We ran hybrid DFT (HSE06) on Ba4InIr3O12 in C2/m and found that its ε_inf is 6.17, its optical refractive index is 2.48, its birefringence is 0.865, its sub-bandgap reflectance is 0.182 and its high-frequency polarizability α∞ is 43.1 Å³ per formula unit.
We ran r2SCAN+rVV10 shifted to the HSE06 gap on RbAgCl2 in Cmcm and found that its absorption threshold for vertical transitions at α = 1 μm⁻¹ is 3.81 eV, its calculated absorption onset energy minus bandgap is 0.20 eV, its absorption threshold for vertical transitions at α = 10 μm⁻¹ is 5.18 eV, its direct optical absorption coefficient α at λ = 589 nm is 0.00 per μm and its ideal PCE at 0.5 μm absorber thickness (direct transitions only) is 0.3 %.
We ran r2SCAN with HSE06 band edges on N_O in GeNa4O4 in P-1 (Wyckoff 2i, x = 0.35, y = 0.85, z = 0.93, growth conditions giving the defect its lowest formation energy) and found that its E_form at the VBM (q = 0) is 1.83 eV and its E_form at the VBM (q = -1) is 5.00 eV.
When InS2Sc in P63/mmc is calculated with hybrid DFT (HSE06), the lowest ω_opt(Γ) (< 0 if imaginary) is 31.33 cm-1.
We ran DFT (r2SCAN) on C in Fd-3m and found that its VBM shift per unit temperature at room temperature excluding lattice expansion is 0.02 meV/K, its zero-point shift ΔE_VBM without lattice expansion is 135 meV and its phonon-induced shift of the valence band top at room temperature in a fixed cell is 136 meV.
We ran r2SCAN+U+rVV10 on Ni6CrO8 in Immm and found that its volume is 9.4 Å³/atom.
When BiNd2O2 in I4/mmm is calculated with r2SCAN+rVV10, the E_form is -2.86 eV/atom.
We ran DFT (r2SCAN) on BiGaO6S in P312 and found that its volume is 11.3 Å³/atom.
We ran r2SCAN+DMFT at 600 K with a fixed double counting, paramagnetic on GeMn6Nb6Si5 in P-62m (double counting: fixed, bands: r2scan, kelvin: 600) and found that its paramagnetic DMFT band gap is 0.0 eV, its largest long-time local moment (z component, paramagnetic DMFT) is 1.16 μB and its maximum root-mean-square z component of the instantaneous local moment in DMFT is 2.25 μB.
When HfSTe in C2/m is calculated with r2SCAN+rVV10, the CIELAB lightness is 67, the CIELAB a* (+ red, − green) is -2, the CIELAB b* (+ yellow, − blue) is 10 and the C* is 10.
We ran PET-OMAD-S (machine-learned potential) on NbRu2Ti in P4/mmm ([100], [001] shear strain component = +1.2%) and found that its lowest ω_opt(Γ) (< 0 if imaginary) is 124.5 cm-1.
When Cu2VO4(OH) in P212121 is calculated with r2SCAN+U, the number of electrons in occupied 1s states per H atom is 0.3 and the occupied H 1s band centre relative to the VBM is -6.86 eV.
When N2TiZr in P4/mmm is calculated with DFT (LDA), the mean density of states in a window of roughly ±0.2 eV centred on EF is 0.400 states/eV per atom, the ⟨vF⟩ is 7.464 10⁵ m/s and the ΔE relative to P-6m2 is -46.39 meV atom⁻¹.
We ran DFT (r2SCAN) on AlNi6Zn in P4/mmm and found that its Re εr at 633 nm wavelength is -12 and its imaginary part of the relative permittivity at 633 nm is 22.
When Co2O3 in Pbcn is calculated with r2SCAN+U, the zz component of the Co electric-field-gradient tensor in its principal axis system is -1.95 ×10²¹ V/m², the asymmetry parameter of the electric field gradient at Co is 0.53, the magnitude of e²qQ/h at the Co site is 19.8 MHz and the Co NQR frequency ν_NQR (highest line) is 4.11 MHz.
When BPt6Sc2 in Fm-3m is calculated with DFT (r2SCAN), the density is 15.42 g cm⁻³, the average nearest-neighbor distance ⟨dNN⟩ is 2.280 Å, the length of lattice vector a is 8.181 Å and the mean distance between the Pt site and its first-shell neighbors is 2.104 Å.
We ran DFT (r2SCAN) on ReSiZr in P-62m and found that its E_form is -0.84 eV/atom.
When the (Ba_Hf–S_O) defect complex in monoclinic HfO2 in P21/c is calculated with hybrid DFT (HSE06) (remark: Ba_Hf–S_O(+4) may not be converged; shallow levels aren't counted), the maximum stable charge is 4 e.
We ran r2SCAN+rVV10 on Cmcm CsCuO(010) on R-3m CuInO2(01-12), fit 2 and found that its work of separation per unit area is 0.937 J/m², its shortest interatomic distance across the interface is 2.20 Å and its interface dipole barrier is -3.62 eV.
When O_i in BO12S3Y in C2/c is calculated with r2SCAN with HSE06 band edges, the unpaired electron count at charge +2 is 0.00, the unpaired electron count at charge +1 is 1, the unpaired electron count at charge 0 is 0.00, the unpaired electron count at charge -1 is 1 and the unpaired electron count at charge -2 is 0.00.
We ran r2SCAN+rVV10 shifted to the HSE06 gap on BiRb2Se4Y in P2/m and found that its refractive index at 589 nm approximately along c* is 2.62, its refractive index at 589 nm for light polarized at 5° to a is 2.95 and its nb(589 nm) is 2.96.
When the HgMgSe4Zn2(110) surface in I-42m (top layer Zn2Se2, then MgHgSe2, from the bulk band edges) is calculated with r2SCAN+rVV10, the CBM depth below vacuum is 4.63 eV.
We ran DFT (r2SCAN) on PtRh4 in I4/m and found that its length of lattice vector a is 6.053 Å and its c-axis lattice parameter is 3.828 Å.
When Br6HgRb2Se in I4/mmm is calculated with r2SCAN+rVV10, the ab-plane effective electron mass is 0.89 m0 and the electron m* (∥ c) is 0.15 m0.
When the CoNiTi2(102) surface in P4/mmm is calculated with DFT (r2SCAN), the WF is 4.06 eV.
When Ga2In2Y3 in C2/m is calculated with DFT (r2SCAN), the N(EF) is 0.63 per eV per atom.
We ran DFT (r2SCAN) on AgCa2O8Rh3 in R3m and found that its bulk modulus is 140 GPa.
When GeSiS4 in I-4 is calculated with r2SCAN+rVV10, the a-axis lattice thermal conductivity at room temperature (r2SCAN, phonon BTE) is 7.79 W/(m·K), the lattice thermal conductivity along the b axis at room temperature (BTE, r2SCAN) is 7.79 W/(m·K), the c-axis lattice thermal conductivity at room temperature from the Boltzmann transport equation with r2SCAN is 11.41 W/(m·K), the phonon MFP at 50% of cumulative κL at room temperature from the Boltzmann transport equation with r2SCAN is 46.7 nm, the lattice contribution to the thermal conductivity at room temperature (directional average, single isotope per element, r2SCAN + BTE) is 9.21 W/(m·K) and the 4-phonon to total scattering rate ratio for heat-carrying modes (phonon BTE, r2SCAN, 300 K) is 8.0 %.
When AuCo3O6 in P-1 is calculated with r2SCAN+U (remark: the magnetic order is undecided), the net spin moment is 0.01 μ_B/atom.
We ran hybrid DFT (HSE06) on V_Se in 2H-MoSe2 in P63/mmc and found that its (0/−) level relative to the valence band maximum is 0.83 eV and its (0/−) level's depth below the conduction band minimum is 0.58 eV.
We ran DFT (r2SCAN) on F_i in amorphous HfSiO4 (averaged over sites, EF = E_VBM, relative to F2 molecules) (remark: the same calculation in HSE06 failed its lab check; a learned potential made the glass) and found that its formation energy E^f[X^q] at q = 0 is -1.07 eV and its formation energy E^f[X^q] at q = -1 is -0.82 eV.
When calcite-type BO3Sc in R-3c is calculated with hybrid DFT (HSE06), the ε_inf is 3.40, the optical refractive index is 1.84, the birefringence is 0.082, the sub-bandgap reflectance is 0.088 and the high-frequency polarizability α∞ is 5.31 Å³ per formula unit. As measured, BO3Sc (R-3c) has a refractive index of 1.872 (calcite type, in the basal plane).